Calculated properties

ZrTiN (Cmmm); DFT-PBE; volume of the unit cell (12 atoms): 171.4 Å³
BaCu(SeO3)2 (C2/c); DFT-r2SCAN; volume of the unit cell: 665.2 Å³; number of atoms in the cell: 40; volume per atom: 16.63 Å³
BaMn3Co8Ge3As2 (P4/mmm); DFT-r2SCAN; volume of the unit cell (17 atoms): 238.2 Å³
Ag32O16N16SeS7 (P1); r2SCANh; volume of the unit cell: 1093 Å³; number of atoms in the cell: 72; volume per atom: 15.18 Å³
Y2CF2 (P-3m1); DFT-r2SCAN; volume of the unit cell: 73.50 Å³; number of formula units Z: 1
TlAgSe (Pnma); r2SCAN+rVV10; volume of the unit cell (12 atoms): 289.0 Å³
La3AsPSe (C2/c); SevenNet-0 (machine-learned potential); volume of the unit cell (Z = 4): 687.1 Å³; volume per atom: 28.63 Å³
CsRe(CN)3 (Fm-3m); DFT-r2SCAN; volume of the unit cell (Z = 8): 1141 Å³
Co3VO6 (R3); r2SCAN+U; volume of the unit cell (hexagonal axes, 30 atoms): 289.8 Å³
GdAuCu4Zn (Pnma); PBE+U; volume of the unit cell: 438.8 Å³; number of formula units Z: 4; volume per atom: 15.67 Å³
CaMg3In4 (P4/mmm); DFT-PBEsol; volume of the unit cell (Z = 1): 187.4 Å³
PH4Br (P4/nmm); r2SCAN+D3(BJ); volume of the unit cell: 151.7 Å³; number of formula units Z: 2
ScTaO4 (Cmc21); DFT-PBE; volume of the unit cell (24 atoms): 308.9 Å³; volume per atom: 12.87 Å³
Pb2FePaO8 (Cmmm); DFT-r2SCAN; volume of the unit cell: 325.7 Å³; number of formula units Z: 2; volume per atom: 13.57 Å³
La3ScO6 (R-3); SG4; volume of the unit cell (hexagonal axes): 968.6 Å³; number of formula units Z: 6; volume per atom: 16.14 Å³
TiCl4 (P21/c); DFT-PBEsol; volume of the unit cell: 683.0 Å³; number of atoms in the cell: 20
Sn6SiO8 (F-43m); DFT-r2SCAN; volume of the unit cell (Z = 4): 1111 Å³
MoIr (P4/mmm); MS-B86bl; volume of the unit cell: 29.22 Å³; number of formula units Z: 1
CuCoP2O7 (P1); r2SCAN+U; volume of the unit cell (Z = 1): 120.6 Å³; volume per atom: 10.96 Å³
BaSrPb2O6 (Imm2); DFT-PBEsol; volume of the unit cell: 305.4 Å³; number of atoms in the cell: 20
MnGa2SeS3 (P1); DFT-r2SCAN; volume of the unit cell: 158.8 Å³; number of formula units Z: 1
YHf3N4 (P63/mmc); DFT-r2SCAN; volume of the unit cell (16 atoms): 195.7 Å³
La3Cu (P4/mmm); DFT-r2SCAN; volume of the unit cell (4 atoms): 122.5 Å³
Sc3CuGa3Ge2 (P-62m); DFT-r2SCAN; volume of the unit cell (9 atoms): 154.3 Å³